Compound	Symmetry	Functional	Result
chromium(II,III) fluoride	C2/c, monoclinic	MACE-MPA-0 (machine-learned potential)	cell volume (Z = 4) 377.9 Å³
SbGaNAs	Pm, monoclinic	PBE	cell volume 323.1 Å³; number of formula units Z 4
Bi3TlO4I2	Amm2, orthorhombic	r2SCAN+rVV10	cell volume 451.2 Å³; number of atoms in the cell 20; volume per atom 22.56 Å³
Ir4CdSr5O18	C2, monoclinic	r2SCAN	cell volume (Z = 2) 843.4 Å³
zirconium monosulfide	P4/nmm, tetragonal	PBEsol	cell volume 69.14 Å³; number of formula units Z 2; volume per atom 17.28 Å³
MgAg5Sb	P4/mmm	r2SCAN	cell volume 139.1 Å³; number of atoms in the cell 7
ZnSn3O4	Cm, monoclinic	rev-vdW-DF2	cell volume 531.3 Å³; number of atoms in the cell 32; volume per atom 16.60 Å³
Ta2GdB6	P6/mmm, hexagonal	PBE	cell volume 90.54 Å³; number of atoms in the cell 9
CaGeF6	Fm-3m, cubic	HSE06	cell volume (32 atoms) 534.5 Å³
ErBi2O4Cl	P4/mmm	MACE-MPA-0 (machine-learned potential)	cell volume (Z = 1) 136.7 Å³
KRb2Bi	F-43m	PBE+D3	cell volume 700.7 Å³; number of formula units Z 4; volume per atom 43.79 Å³
Sn3Ge5	Pm	PET-OMat-S (machine-learned potential)	cell volume 455.8 Å³; number of formula units Z 2
indium monotelluride	R3m, rhombohedral	optB86b-vdW	cell volume (hexagonal axes, 12 atoms) 430.8 Å³
ordered Ba0.5Sr0.5RuO3	Imm2, orthorhombic	SevenNet-l3i5 (machine-learned potential)	cell volume (20 atoms) 261.2 Å³
Ca3Ni4Zn2	C2/m	r2SCAN	cell volume 328.9 Å³; number of atoms in the cell 18; volume per atom 18.27 Å³
Ga2La2P	R-3m, rhombohedral	r2SCAN+rVV10	cell volume (hexagonal axes) 755.7 Å³; number of formula units Z 6; volume per atom 25.19 Å³
Sn4AuCuMg2Ba4	Imm2, orthorhombic	HSE06	cell volume 803.0 Å³; number of formula units Z 2
tribarium silicate	I4/mcm, tetragonal	r2SCAN+rVV10	cell volume 591.5 Å³; number of atoms in the cell 36
MoTiSi2C4	P3m1, trigonal	PBEsol	cell volume (Z = 2) 184.5 Å³; volume per atom 11.53 Å³
C12H10P2Te2	P1, triclinic	r2SCAN+D3(BJ)-ATM+SOC	cell volume 350.2 Å³; number of atoms in the cell 26
uzonite (tetraarsenic pentasulfide)	-	rVV10	cell volume 458.1 Å³; number of atoms in the cell 18
NbTaAl2Na4O10	P2_1, monoclinic	r2SCAN	cell volume 432.4 Å³; number of formula units Z 2; volume per atom 12.01 Å³
HgZnO2	Cmmm	PBE	cell volume 253.6 Å³; number of formula units Z 4; volume per atom 15.85 Å³
In5Lu3	Cmmm, orthorhombic	r2SCAN	cell volume (16 atoms) 387.8 Å³; volume per atom 24.24 Å³
selenium diiodide	P4_2/mnm, tetragonal	optB86b-vdW	cell volume (Z = 2) 243.0 Å³; volume per atom 40.50 Å³
Nb6BaO16	Amm2, orthorhombic	r2SCAN+rVV10	cell volume 602.2 Å³; number of atoms in the cell 46; volume per atom 13.09 Å³
Rh3Ni2Y	Cmmm, orthorhombic	rSCAN	cell volume (12 atoms) 183.0 Å³
BiLaO2Cl2	Pmma, orthorhombic	r2SCAN	cell volume (Z = 2) 232.6 Å³; volume per atom 19.38 Å³
BeTc3Zr3Si2	P-62m, hexagonal	r2SCAN	cell volume 140.7 Å³; number of formula units Z 1
Cs2H2Te	C2/c, monoclinic	r2SCAN+rVV10	cell volume 685.0 Å³; number of formula units Z 4
CsRbNa4P2	Pmm2	HSE06	cell volume 247.9 Å³; number of formula units Z 1
SrSiAs2	I-42d	PET-OMat-S (machine-learned potential)	cell volume 415.4 Å³; number of atoms in the cell 16; volume per atom 25.96 Å³